{"compound": "hexagonal Ag3Au3In", "space_group": "P63/m", "method": "r2SCAN", "energy above hull [meV/atom]": 46, "cohesive energy [eV/atom]": 3.12, "states at Fermi level [per eV per atom]": 0.25, "unenhanced Sommerfeld coefficient [mJ/(mol K²)]": 4.13, "density [g/cm³]": 13.64, "formation energy with spin-orbit coupling [eV/atom]": -0.082}
{"compound": "hexagonal YNi3B2", "space_group": "P6/mmm", "method": "PBEsol+DMFT", "electronic heat capacity coefficient γ [mJ/(mol K²)]": 10.476}
{"compound": "tetragonal Y2Ni4CuGe3", "space_group": "P-4m2", "method": "r2SCAN", "energy above hull [meV/atom]": 6, "cohesive energy [eV/atom]": 4.85, "states at Fermi level [per eV per atom]": 0.64, "unenhanced Sommerfeld coefficient [mJ/(mol K²)]": 15.0, "density [g/cm³]": 7.42}
{"compound": "tetragonal HfTaNb", "space_group": "P4/nmm", "method": "PBEsol+DMFT", "electronic heat capacity coefficient γ [mJ/(mol K²)]": 12.879}